First-principles data

Task: estimate the HSEsol result for Al2STe2 in Imm2.
Answer: theoretical band gap 3.16 eV

Task: estimate the r²SCAN-L result for Ta2Ir5Co in Amm2 (+0.5% biaxial strain in the (001) plane).
Answer: theoretical band gap 0.00 eV